DFT results

Task: estimate the r2SCAN result for monoclinic ordered Ba$_{0.125}$Sr$_{0.875}$Si$_2$ (Pm, #6).
Answer: formation energy from the elements -0.39 eV per atom

Q: What does r2SCAN give for Rh 3d core electrons in rhombohedral Rh$_7$La$_2$ (R-3m, #166) (reference: rhodium, in space group 225)?
A: The core-level binding energy referenced to the Fermi level is 306.61 eV, the core-level binding energy shift is -0.59 eV, the initial-state shift is -0.68 eV and the core-level shift due to final-state effects is 0.09 eV.

Q: What does r²SCAN+U give for triclinic Mo$_3$Fe$_2$NaO$_{12}$ (P-1, #2) (remark: Some of its fitted couplings may be false, so none of these values can be relied on)?
A: The Néel transition temperature is 17 K, the MFA critical temperature T$_c$ is 32 K, the Weiss temperature is -12 K, the spin wave (SW) bandwidth W$_{SW}$ is 4.9 meV, the max. magnon speed is 1.2 km s⁻¹ and the velocity of the slowest spin waves is 0.44 km s⁻¹.

Task: estimate the r²SCAN+rVV10 result for Pm-3m TmTl(110) on Fm-3m LiCl(100) (remark: this method failed a lab check: work of separation).
Answer: W$_{sep}$ 0.605 J m⁻²

Task: estimate the r²SCAN+rVV10 result for trigonal ErCaKCl$_6$ (P-31c, #163).
Answer: d$_{NN}$(Er–Cl) 2.61 Å, d$_{NN}$(Ca–Cl) 2.73 Å and d$_{NN}$(K–Cl) 3.10 Å

Task: estimate the HSE12 result for orthorhombic arsenic trisulfide (As$_2$S$_3$) (Pnma, #62).
Answer: calculated minimum vertical band gap 2.160 eV
Experiment gives As2S3 (phase not stated) a smallest direct gap of 2.8 eV (single crystal, absorption).

Q: What does r2SCAN give for rhombohedral W$_3$Ta$_4$Ti (R3m, #160)?
A: The formation energy from the elements is -0.03 eV per atom.

Task: estimate the PET-MAD-S 1.6 (machine-learned potential) result for tetragonal AgZrHfMg (P4mm, #99).
Answer: wavenumber of the lowest-lying optical phonon at the Brillouin zone centre (negative if imaginary) 94.08 cm-1